lithium molybdenum nitride (LiMo3N4) [R3m, no. 160] by r²SCAN → shear modulus of elasticity 131 GPa, E-modulus 332 GPa
CaRhIrGe2 [I-4m2] by r²SCAN → shear modulus of elasticity 69.4 GPa, E-modulus 175 GPa, Poisson's ratio σ 0.26, crystal density 8.91 g cm⁻³, K 120 GPa, A_U 0.21
Y-Mg-Au-Zn compound YMg2Au4Zn [R-3m, no. 166] by r²SCAN → shear modulus of elasticity 25.2 GPa, E-modulus 69.4 GPa, Poisson's ratio σ 0.37, crystal density 10.9 g cm⁻³, K 91.0 GPa, A_U 2.2
titanium niobium boride (TiNbB2) [Amm2, no. 38] by r²SCAN → shear modulus of elasticity 198.2 GPa, E-modulus 468 GPa
BaGaBi2 [C2/c] by r2SCAN+rVV10 → shear modulus of elasticity 16.2 GPa, E-modulus 41.8 GPa, Poisson's ratio σ 0.29, crystal density 7.97 g cm⁻³, K 33.0 GPa, A_U 0.66
Cr3VP6O24 [P1, no. 1] by r2SCAN+U → shear modulus of elasticity 46.1 GPa, E-modulus 111 GPa, Poisson's ratio σ 0.20, crystal density 3.09 g cm⁻³, K 62.5 GPa, A_U 0.48
MnNiCuIn [F-43m] by r²SCAN → shear modulus of elasticity 43.6 GPa, E-modulus 117 GPa, Poisson's ratio σ 0.35, crystal density 8.57 g cm⁻³, K 128 GPa, A_U 4.2
Zr2TlC [P63/mmc] by r²SCAN → shear modulus of elasticity 82.4 GPa, E-modulus 203 GPa, Poisson's ratio σ 0.23, crystal density 8.93 g cm⁻³, K 125 GPa, A_U 0.17; vs lab value: density = 9.17 g/cm³ (M2AX (211 MAX phase), theoretical density from lattice parameters)